When LiCa₂NTe (space group P4/mmm) is calculated with DFT (PBEsol), the conventional cell volume is 98.75 Å³, the number of atoms in the cell is 5 and the volume per atom is 19.75 Å³.
We ran r²SCAN+SOC on BaSr₃Cl₄I₄ (space group I4mm) and found that its conventional cell volume is 885.7 Å³, its number of formula units Z is 2 and its volume per atom is 36.90 Å³.
When BeCdSi₂P₄ (space group I-4) is calculated with HSE06 hybrid DFT, the conventional cell volume is 301.6 Å³ and the number of formula units Z is 2.
We ran N12 on Ca₅MgSSe₅ (space group Cm) and found that its conventional cell volume (24 atoms) is 573.7 Å³.
We ran DFT (PBEsol) on BaInFeF₆ (space group P3m1) and found that its conventional cell volume is 132.1 Å³ and its number of formula units Z is 1.
We ran r2SCAN meta-GGA on RhAgCu₄ (space group P4/mmm) and found that its conventional cell volume (Z = 1) is 77.15 Å³.
We ran r2SCAN meta-GGA on Mg₄In₄Ga (space group I4/mmm) and found that its conventional cell volume (Z = 2) is 403.4 Å³.
We ran DFT-LDA on cesium magnesium tribromide (CsMgBr₃) (space group P6₃/mmc) and found that its conventional cell volume is 295.9 Å³ and its number of atoms in the cell is 10.